Calculated properties

According to r2SCAN+U, triclinic Li₂InVF₆ (lithium indium vanadium fluoride) (P1, triclinic) has a hole mass m_h at 6 degrees from [11̄0] of 5.2 mₑ, a hole mass m_h at 9 degrees from [111] of 8.8 mₑ and a m_h at 13° to the (001) plane normal of 15 mₑ. At the r2SCAN+rVV10 level, Cs4Re6(CN)4S9 (P-1) shows a m*_h (∥ [011]) of 0.65 mₑ and a hole effective mass at 2 degrees from the direction perpendicular to the bc plane of 7.5 mₑ.